{"formula": "cubic NiW2", "sg": "No. 225", "xc": "SevenNet-l3i5 (machine-learned potential)", "unit cell volume [Å³]": 192.3, "number of atoms in the cell": 12}
{"formula": "trigonal ReSSe", "sg": "No. 156", "xc": "PBE+D3(BJ)", "unit cell volume (Z = 4) [Å³]": 214.9}
{"formula": "FeAlTeO6", "sg": "P-31c", "xc": "r2SCAN+U", "unit cell volume [Å³]": 184.3, "number of formula units Z": 2}
{"formula": "tetragonal Ti2WMn3", "sg": "No. 123", "xc": "PBEsol", "unit cell volume [Å³]": 76.86, "number of atoms in the cell": 6}
{"formula": "r-BN", "sg": "No. 160", "xc": "GFN1-xTB (tight binding)", "unit cell volume (hexagonal axes) [Å³]": 55.46, "number of atoms in the cell": 6, "volume per atom [Å³]": 9.243}
{"formula": "cubic Fr2KHoCl6", "sg": "No. 225", "xc": "r2SCAN+rVV10", "unit cell volume [Å³]": 1359, "number of atoms in the cell": 40}
{"formula": "triclinic LaPdO4", "sg": "No. 2", "xc": "PBEsol", "unit cell volume (Z = 1) [Å³]": 82.38}
{"formula": "orthorhombic W4GeSi7", "sg": "No. 38", "xc": "r2SCAN", "unit cell volume [Å³]": 326.8, "number of formula units Z": 2}
{"formula": "tetragonal SrAgSCl", "sg": "No. 129", "xc": "r2SCAN", "unit cell volume (Z = 2) [Å³]": 184.5, "volume per atom [Å³]": 23.06}
{"formula": "LaSbS2Br2", "sg": "P21/c", "xc": "BEEF-vdW", "unit cell volume (Z = 8) [Å³]": 1492}
{"formula": "orthorhombic Y2ScInN4", "sg": "No. 47", "xc": "PET-MAD-S 1.6 (machine-learned potential)", "unit cell volume [Å³]": 107.4, "number of atoms in the cell": 8}
{"formula": "tetragonal BaCu4O4", "sg": "No. 125", "xc": "r2SCAN", "unit cell volume (Z = 2) [Å³]": 266.2}
{"formula": "AuRhS2", "sg": "P2/c", "xc": "PBEsol", "unit cell volume (8 atoms) [Å³]": 144.0}
{"formula": "monoclinic FeTa2S6", "sg": "No. 8", "xc": "vdW-DF-cx", "unit cell volume [Å³]": 321.5, "number of formula units Z": 2}
{"formula": "tetragonal FrRb2TaTe4", "sg": "No. 121", "xc": "PBEsol", "unit cell volume [Å³]": 700.2, "number of atoms in the cell": 16}
{"formula": "tetragonal W3MoO12", "sg": "No. 75", "xc": "PBE", "unit cell volume [Å³]": 227.4, "number of formula units Z": 1, "volume per atom [Å³]": 14.21}